DFT results

Q: What does DFT-r2SCAN give for Zn5Al4 in No. 139?
A: The formation energy is 0.04 eV/atom.

Task: estimate the r2SCAN+U result for Ca2ScWO6 in No. 14.
Answer: RMS atomic displacement (Ca, a axis, 298 K) 0.083 Å, r.m.s. amplitude of vibration of calcium parallel to the b axis at 298 K 0.082 Å, Ca c-axis RMS displacement at 298 K 0.086 Å, RMS atomic displacement (Sc, a axis, 298 K) 0.062 Å, r.m.s. amplitude of vibration of scandium parallel to the b axis at 298 K 0.064 Å and Sc c-axis RMS displacement at 298 K 0.061 Å

Q: What does DFT-r2SCAN give for SrCo2Si in No. 166?
A: The electron occupation of the 3d subshell per cobalt atom is 7.9, the occupied Co 3d band center relative to the Fermi level is -2.56 eV, the electron occupation of the 3p subshell per silicon atom is 3.6 and the occupied Si 3p band center relative to the Fermi level is -3.32 eV.

Task: estimate the r2SCAN with HSE06 band edges result for Al on Mg's site in MgCd7O8 in P3m1 (in the growth that favours it most) (remark: Its formation energy is below zero at every Fermi level, so either the crystal takes up this defect in bulk, or a competing phase that would limit it isn't listed).
Answer: E_f(q = +1, EF = E_VBM) -2.36 eV and E_f(q = 0, EF = E_VBM) -0.92 eV

Task: estimate the GFN1-xTB (tight binding) result for InGa3P3As in No. 38 (uniaxial [001] strain of -0.5%).
Answer: lowest zone-center optical phonon frequency (negative if imaginary) 49.36 cm^-1

Q: What does DFT-HSE06 give for Mg5Se2Te3 in No. 119 (uniaxial [001] strain of -1.6%)?
A: The calculated Eg is 3.10 eV.

Task: estimate the r2SCAN+U result for CsGaUI6 in No. 163.
Answer: magnetic moment on the iodine atom 0.00 μ_B

Q: What does r2SCAN + SOC give for Li2CoGaF8 in No. 65?
A: The Co orbital magnetic moment (spin quantization axis along c) is 0.059 μ_B and the m_orb(Co) for M ∥ a is 0.095 μ_B.